r²SCAN+U predicts that a neutral vanadium vacancy defect in C-type VP3O9 (Wyckoff position 4a at (0, 0.08, 0), V-rich limit) has a ΔM_net of -5 μB.
r²SCAN+U gives a neutral Fe vacancy defect in monoclinic FeNbO4 [C2/m] (μ_Fe at the Fe-rich limit) a ΔM_net of 2 μB.